First-principles data

(VO)2(SeO3)2·5H2O in No. 15 by r2SCAN+U+rVV10 -> C46 0.8 GPa